Calculations on non-crystalline N52Si48 (2.686 g/cm3) with r²SCAN+rVV10 (remark: a learned potential made the glass) yield a vibrational contribution to the entropy at 300 K of 1.34 k_B per atom and a ZPE of 102 meV per atom.
With DFT (r2SCAN), we obtain for Cu2O3 (Ia-3) a constant-volume heat capacity at 50 K of 12.0 J/(mol K), a constant-volume heat capacity at 100 K of 38.5 J/(mol K), a constant-volume heat capacity at 200 K of 77.5 J/(mol K), a constant-volume heat capacity at 298 K of 97.5 J/(mol K), a constant-volume heat capacity at 600 K of 116.5 J/(mol K) and a constant-volume heat capacity at 1000 K of 121.5 J/(mol K).